Mg2Si2AsP3 (C2), V on Mg's site by r2SCAN with HSE06 band edges → emission width at 300 K (hole capture at charge 0) 0.28 eV
Zr3Fe2Ge4 (C2/m, #12) by HSE06 → theoretical band gap 0.00 eV
NiSn(SO4)2(001) slab (C2/m, #12), outermost layer a half-occupied layer of Sn, subsurface O by r2SCAN+U → empty surface states below conduction bottom 0.17 eV, tensile surface stress averaged over directions 0.1 N/m
LaRh3Cu2 (P6/mmm, #191) by r2SCAN → states at the Fermi level 0.72 per eV per atom
Pnma BaH2(001) on I-42m Cu2HgSiTe4(001) by r2SCAN+rVV10 → work of separation 0.68 J/m², shortest distance across 1.58 Å, interface dipole -1.15 eV
ZnNiTiO4 (P4_122, #91) by r2SCAN+U → electron mass (in the ab plane) 2.5 m_e, electron mass (along c) 1.6 m_e
Tl3Cd2I7 (Pbam, #55) by r2SCAN+rVV10 shifted to the HSE06 gap → refractive index at 589 nm (along a) 2.46, refractive index at 589 nm (along b) 2.50, refractive index at 589 nm (along c) 2.47
Ba2WO5 (Pnma, #62), hole-type charge carriers by HSE06 + SOC (remark: The holes are so heavy that they may hop rather than move in bands, which the calculation assumes) → Seebeck coefficient at 600 K (doping 1e+18 per cm³) 811 μV/K, Seebeck coefficient at 600 K (doping 1e+19 per cm³) 613 μV/K, Seebeck coefficient at 600 K (doping 1e+20 per cm³) 414 μV/K, Seebeck coefficient at 600 K (doping 1e+21 per cm³) 216 μV/K
ZrTi5Ru4 (P4/mmm) by r2SCAN → volume 15.4 Å³ per atom
Ru2CoAgAl6 (Amm2, #38) by r2SCAN → energy of formation -0.45 eV per atom
MnRhIrAl (F-43m, #216), Mössbauer signal from 193Ir nuclei by r2SCAN → isomer shift against Ir metal (Ir) -0.15 mm/s
C26H12S8 (P-1, #2) by HSE06+D3(BJ) (remark: doubtful: the cell may not be fully relaxed) → theoretical band gap 2.11 eV